Simulation summary

orthorhombic ZnCdSeTe (space group I212121, orthorhombic) (at 2 GPa) was studied in HSE, where its wavenumber of the lowest-lying optical phonon at the Brillouin zone centre (negative if imaginary) equals 44.72 cm⁻¹. hexagonal AlAuCuMg3Y3 (space group P-6, hexagonal) was studied in r²SCAN, where its electric field gradient (EFG) Vzz at yttrium nuclei equals 4.76 ×10²¹ V/m², its EFG asymmetry parameter η at the Y site equals 0.09, its electric field gradient (EFG) Vzz at magnesium nuclei equals -0.18 ×10²¹ V/m², its EFG asymmetry parameter η at the Mg site equals 0.96, its absolute value of the nuclear quadrupole coupling constant of magnesium equals 0.881 MHz and its frequency of the uppermost Mg NQR line equals 0.235 MHz. monoclinic CrZr5N6 (space group C2/m, monoclinic) was studied in GGA-PBEsol (remark: not the ground state), where its theoretical bandgap equals 0.00 eV. amorphous In70Mg20Sn10 oxide was studied in r2SCAN+rVV10 (remark: a learned potential made the glass), where its harmonic specific heat at 500 K equals 0.461 J g⁻¹ K⁻¹ and its harmonic specific heat at 600 K equals 0.474 J g⁻¹ K⁻¹. CuInSeS (space group I212121) (temperature: 300) was studied in r²SCAN, where its phonon thermal conductivity along the c axis at 300 K from r2SCAN Boltzmann transport calculations equals 6.16 W/m·K. Within HSE, monoclinic K2HSBr (space group P21/m, monoclinic) is found to have a theoretical direct band gap of 4.546 eV. Within r²SCAN, 2H-InCuO2 (at 600 K) is found to have a phonon thermal conductivity of 13 W/m·K, a κ_lat without phonon-isotope scattering of 13 W/m·K, a κph with boundary scattering for 100 nm grains of 7.6 W/m·K, a lattice thermal diffusivity of 4.6 mm²/s, a constant-volume heat capacity of 2.85 MJ/(m³ K) and a heat-capacity-weighted anharmonic linewidth-to-frequency ratio in percent of 2.6. tetragonal In4Y3Sr (space group P4/mmm, tetragonal) was studied in r²SCAN, where its interband ε2 at 3 eV equals 9.8 and its interband ε2 at 5 eV equals 5.3. orthorhombic MnTeO3 (space group Pnma, orthorhombic) was studied in r2SCAN+U, where its elastic shear modulus equals 45 GPa and its Young's modulus of elasticity equals 114 GPa. The (10-14) surface of BaTi4(PO4)6 (space group R-3) (ending in Ti2O4 over O, from the bulk band edges) was studied in r²SCAN, where its surface ionisation energy equals 7.90 eV. Within GGA-PBEsol, orthorhombic Sn2RhIr3Ti2 (space group C222, orthorhombic) is found to have a longitudinal sound speed in the polycrystalline material of 5.113 km/s, a polycrystalline transverse sound velocity of 2.621 km/s and a Debye temperature from elastic constants of 351.0 K. monoclinic In2Ag2Te3S (space group C2, monoclinic) was studied in r2SCAN+rVV10, where its lowest energy change on exchanging the positions of two dissimilar atoms equals 0.87 eV. Within HSE, substitutional Cl on the S site in rhombohedral LaKS2 (space group R-3m, rhombohedral) is found to have a (0/+) thermodynamic transition level above the valence band edge of 3.42 eV and a (0/+) thermodynamic transition level below the conduction band edge of 0.07 eV. amorphous Si38Ba35B27 oxynitride with 19% N was studied in r2SCAN+rVV10 (remark: a learned potential made the glass), where its electronic dielectric constant εel equals 2.93 and its static permittivity εs equals 10.4. Within r²SCAN, Ti2Ni3Si (space group P63/mmc) is found to have a net magnetization of 0.27 Bohr magnetons per atom. orthorhombic CrMgB4 (space group Pbam, orthorhombic) was studied in r²SCAN, where its max. atomic-sphere spin moment ms equals 1.86 μ_B and its min E(other magnetic orders) − min E(altermagnetic orders) equals -175 meV per magnetic atom. Within r2SCAN+U, triclinic MnVP2O8F2 (space group P-1, triclinic) (at 300 K) is found to have an a-axis lattice thermal conductivity of a single 100 nm grain of 5.6 W/m·K, a lattice thermal conductivity along the b axis within a single 100 nm grain of 4.8 W/m·K and an intragrain lattice thermal conductivity along c for a grain size of 100 nm of 4.9 W/m·K. Nd2CuO4 (space group Cmce) was studied in r2SCAN and HSE06, where its ε_inf equals 4.70, its refractive index (RI) equals 2.17, its optical anisotropy Δn equals 0.055, its reflectivity below the band gap equals 0.136, its electronic polarizability equals 12.1 Å³ per formula unit and its max. polar LO freq. equals 736 cm⁻¹. Within HSE, trigonal ZnBaO2 (space group P3121, trigonal) is found to have a bulk modulus of 92 GPa. the rhombohedral ZrLa2CaO6 (11-20) surface (space group R-3, rhombohedral) (8.9 Å film) was studied in r²SCAN, where its conduction band minimum below the vacuum level equals 1.64 eV. Within r²SCAN, AlSbSiO6 (space group P42nm) is found to have a mass per unit volume of 5.40 g/cm^3, a formation energy with respect to competing phases of 65 meV per atom and an energy of cohesion of 5.58 eV per atom. Within r²SCAN, rhombohedral ordered In1.5Ga0.5O3 (space group R-3, rhombohedral) is found to have a minimum Ga–O interatomic distance of 1.98 Å and a minimum In–O interatomic distance of 2.13 Å. the a-Zr0.9Ta0.1O2.05/GaN heterojunction was studied in r²SCAN (remark: a learned potential made the glass), where its insulator mass density ρ equals 5.50 g/cm^3 and its high-frequency dielectric constant of the insulator equals 4.39. Within r²SCAN, trigonal BiSbS (space group P3m1, trigonal) is found to have a cell volume per atom of 29.9 Å^3/atom. Within DFT-LDA, GaAlS3 (space group Cmc21) (remark: doubtful) is found to have a CBM effective mass of 0.43 m0. Within r²SCAN, monoclinic Pt3Ir2Rh4 (space group C2/m, monoclinic) is found to have an elastic shear modulus of 148 GPa, a Young's modulus of elasticity of 380 GPa, a Poisson ratio of 0.29, a mass per unit volume of 17.8 g/cm^3, a B of 298 GPa and an AU of 0.18. Within r2SCAN+rVV10, trigonal NpAg2Cs3Br9 (space group P-3m1, trigonal) is found to have an energy above the convex hull of 29 meV per atom, an energy of cohesion of 3.32 eV per atom, a mass per unit volume of 5.00 g/cm^3 and an energy of formation including the spin-orbit interaction of -1.522 eV per atom. GdCl3 (space group P63/m) was studied in r²SCAN, where its bulk modulus equals 38 GPa. Within PET-OMat-S+D3(BJ) (machine-learned potential), rhombohedral BiRbSTe (space group R3m, rhombohedral) is found to have a C44 of 22.22 GPa, a Poisson's ratio νH in the Hill approximation of 0.264, a longitudinal sound speed in the polycrystalline material of 3.169 km/s, a polycrystalline transverse sound velocity of 1.796 km/s and a Debye temperature from elastic constants of 185.7 K. Within r²SCAN, Ba3Mg7Au4 (space group C2/m) is found to have a minimum Mg–Au interatomic distance of 2.79 Å and a minimum Ba–Au interatomic distance of 3.36 Å. Within r²SCAN, cubic NiMn2Si (space group F-43m, cubic) is found to have a Mn-3d N(EF) per eV per Mn atom of 0.70, a Ni-3d N(EF) per eV per Ni atom of 0.53 and a Si-3p N(EF) per eV per Si atom of 0.31. La4Ga2Si5 (space group P2/m) was studied in r²SCAN, where its C46 equals 2.2 GPa.